Na2CuF6 in #14
functional: r2SCAN+SOC
orbital moment of Cu with magnetisation in the [1 0 0.18] direction: 0.015 μB
orbital magnetic moment of copper with spins along the b axis: 0.025 μB

Ir2CrSi in #139
functional: r2SCAN+SOC
Cr orbital magnetic moment (spin quantization axis along c): 0.042 μB
orbital contribution to the Cr magnetic moment with spins oriented along the a axis: 0.077 μB

HfCoNiSn in #216
functional: r2SCAN+SOC
Co orbital moment for magnetization along [1 −1 1]: 0.067 μB
Ni orbital moment for magnetization along [1 −1 1]: 0.014 μB
Co orbital moment for magnetization along [110]: 0.073 μB
Ni orbital moment for magnetization along [110]: 0.013 μB

TiVCr in #107
functional: r2SCAN+SOC
V orbital magnetic moment (spin quantization axis along c): -0.020 μB
orbital contribution to the V magnetic moment with spins oriented along the a axis: -0.018 μB